hexagonal SnBa3O (space group P63/mmc, No. 194) was studied in r2SCAN+rVV10, where its bulk modulus equals 33 GPa.

Within DFT (r2SCAN), tetragonal ordered Pd2AgZn0.5Cd0.5 (space group P4/mmm, No. 123) is found to have a bulk modulus of 137 GPa.

Within DFT (r2SCAN), hollandite Ru6BaO12 (space group P4/n, No. 85) is found to have a bulk modulus of 151 GPa.

Within DFT (r2SCAN), Rb3Ba7Ni5Ir5O30 (space group R3m) is found to have a bulk modulus of 115 GPa.